Computed values

At the MACE-MPA-0 (machine-learned potential) level, the copper mercury indium selenide CuHg2InSe4 in Cm shows a volume of the conventional unit cell (Z = 2) of 450.0 Å³.
According to rVV10, C9H7N3 in P-1 has a unit cell volume (Z = 2) of 387.4 Å³.